rhombohedral AuIrLa2 (R-3m) by r²SCAN → EFG asymmetry (La) 0.00, modulus of the lanthanum nuclear quadrupole coupling e²Qq/h 0.201 MHz, frequency of the uppermost La NQR line 0.043 MHz
monoclinic Pb4Zr3TiO12 (PZT 75/25) (Pm), hole carriers by HSE06 with spin–orbit coupling → S (900 K, doping 1e+18 cm⁻³) 687 uV/K, S (900 K, doping 1e+19 cm⁻³) 489 uV/K, S (900 K, doping 1e+20 cm⁻³) 294 uV/K, S (900 K, doping 1e+21 cm⁻³) 129 uV/K
MgNa2Si5O12 pyroxene, vacancy on the O sublattice, Wyckoff position 4g (0.32, 0.02, 0.62), chemical potential limit giving the lowest defect formation energy by r2SCAN with HSE06 band edges → defect formation energy at the valence band maximum (q = +2) -5.73 eV, defect formation energy at the valence band maximum (q = +1) -1.30 eV, defect formation energy at the valence band maximum (q = 0) 1.76 eV, defect formation energy at the valence band maximum (q = -1) 7.93 eV, defect formation energy at the valence band maximum (q = -2) 14.54 eV
tetragonal TiZrMg2 (P4mm) by r²SCAN → worst-axis resistivity scaling figure of merit ρ_0 × λ 39.3 ×10⁻¹⁶ Ω m², transport spin polarization P_t 4 %
MgZn2-type Cd2Ca by SevenNet-l3i5 (machine-learned potential) → mean atomic volume 26 Å³ per atom
cubic NbO (niobium(II) oxide) (Pm-3m), dilute Hf-on-Nb substitution by r²SCAN (remark: with a chemical potential of -0.38 eV for the replaced atom) → ΔH_sol (elemental solute reference) -1.52 eV
amorphous Ge25Si8Se53Te14 by r2SCAN+rVV10 (remark: a learned potential made the glass; this method failed its lab check; its conductivities tend to be low) → AF thermal conductivity at 300 K 0.142 W/m·K, coefficient of thermal diffusivity at 300 K 0.114 mm²/s
BaZnTe2O7 (Ama2), N on O's site, site 4b at 0.25 0.48 0.97 by r2SCAN with HSE06 band edges → number of unpaired electrons per defect of charge +2 1, number of unpaired electrons per defect of charge +1 0.00, number of unpaired electrons per defect of charge 0 1, number of unpaired electrons per defect of charge -1 0.00
trigonal CaGeWO6 (P-31c), absolute temperature 300 K by r²SCAN → median mean free path Λ of thermal energy carriers 29 nm, median v_g (heat carriers) 2.8 km s⁻¹, median phonon lifetime (heat-carrying modes) 10 ps
orthorhombic Ga2Pb2S5 (Pbca) by r²SCAN → convex hull distance ΔE_hull 1 meV/atom, cohesive energy 3.68 eV/atom, ρ 5.59 g/cm3, SOC-corrected formation energy -0.726 eV/atom; vs experiment: density = 5.85 g/cm³ (orthorhombic, calculated from lattice parameters, X-ray diffraction)
rhombohedral GaAu2Y (R-3m) by r²SCAN → main component V_zz of the EFG tensor at Y -0.25 ×10²¹ V/m², EFG asymmetry (Y) 0.00, main component V_zz of the EFG tensor at Ga 5.92 ×10²¹ V/m², EFG asymmetry (Ga) 0.00, modulus of the gallium nuclear quadrupole coupling e²Qq/h 24.5 MHz, frequency of the uppermost Ga NQR line 12.2 MHz
CdZnTe2 (P3m1), Sb substituting for Te (next to 1 Cd and 3 Zn), 1 in 18 by HSE → calculated largest eigenvalue gap in the neighborhood of the Fermi level 1.608 eV, calculated E_gap (HOMO-LUMO) 0.000 eV
tetragonal Ni2PtMo (I4/mmm) by SevenNet-0 (machine-learned potential) (remark: doubtful: it relaxed to a cell whose proportions differ from the given one's by over 8%; without LO-TO splitting) → ω_max(Γ) 220 cm⁻¹
LiTaIrGa (F-43m) by r²SCAN → rigidity modulus 93.9 GPa, modulus of elasticity 243 GPa, transverse contraction ratio 0.29, ρ 13.1 g/cm3, hydrostatic bulk modulus 193 GPa, universal anisotropy index A^U 1.3
Th7Os3 (P63mc) by r²SCAN → stiffness coefficient c11 126 GPa, stiffness coefficient c12 73.3 GPa, stiffness coefficient c13 56.1 GPa, stiffness coefficient c33 112 GPa, stiffness coefficient c44 25.1 GPa
monoclinic Nb3K2Br9 (C2/m) by r2SCAN+rVV10 → n-type DOS effective mass 5.0 m0, electron effective density of states (Nc) at 300 K 2.8e+20 cm^-3, energy separation to the next conduction band 0.00 eV, hole effective mass 5.6 m0, density of states effective mass of holes 5.3 m0, effective density of states in the valence band at 300 K 3.1e+20 cm^-3